| Compound | Symmetry | System | Method | Remark | Result |
|---|---|---|---|---|---|
| In0.25Al0.75As/In0.5625Al0.4375P on In0.25Al0.75As(001) | - | - | HSE06 with spin–orbit coupling | - | electron barrier from In$_{0.25}$Al$_{0.75}$As into In$_{0.5625}$Al$_{0.4375}$P -0.133 eV; hole barrier from In$_{0.25}$Al$_{0.75}$As into In$_{0.5625}$Al$_{0.4375}$P 0.262 eV; computed band gap E$_g$ of In$_{0.25}$Al$_{0.75}$As 1.929 eV; computed band gap E$_g$ of In$_{0.5625}$Al$_{0.4375}$P 2.058 eV |
| Ag$_2$Te$_2$Se | P$\bar{1}$, No. 2 | - | r²SCAN+rVV10 | - | formation energy 0.0 eV per atom |
| TiV$_2$Ga | Cmcm, No. 63 | - | r2SCAN meta-GGA | - | product of resistivity and electron mean free path along the least favourable axis 27.2 ×10⁻¹⁶ Ω m² |
| wurtzite ZnO | P6$_3$mc, No. 186 | interstitial Mg atom | r²SCAN with HSE06 band edges | further charges may be stable | (2+/1+) thermodynamic transition level above the valence band edge 2.40 eV; (2+/1+) thermodynamic transition level below the conduction band edge 0.13 eV; (1+/0) thermodynamic transition level below the conduction band edge 0.03 eV |